Calculated properties

At the r2SCAN+rVV10 level, MnSb4SeS6 (C2/m) shows a valence-band density-of-states effective mass of 2.1 m₀, an effective density of states at the valence band edge at 300 K of 7.7e+19 cm^-3 and a spacing between the uppermost valence band and the next one of like spin of 0.01 eV.
According to r2SCAN+rVV10, monoclinic Li2C5O5·2H2O (No. 15) has a valence-band density-of-states effective mass of 4.3 m₀, an effective density of states at the valence band edge at 300 K of 2.2e+20 cm^-3 and an energy offset between the first and second valence bands of 0.44 eV.
According to r2SCAN+U+rVV10, monoclinic MoO(OH) (No. 11) has a valence-band density-of-states effective mass of 1.6 m₀, an effective density of states at the valence band edge at 300 K of 4.9e+19 cm^-3 and a spacing between the uppermost valence band and the next one of like spin of 0.41 eV.
At the r2SCAN+rVV10 level, monoclinic SrCI (No. 12) shows a valence-band density-of-states effective mass of 1.5 m₀, an effective density of states at the valence band edge at 300 K of 4.5e+19 cm^-3 and an energy offset between the first and second valence bands of 0.07 eV.